Calculated properties

Crystal	Space group	Method	Bi 6p-band center vs. EF (occupied states) [eV]
Sr2InBi5	I4/mmm	r²SCAN+rVV10	-2.48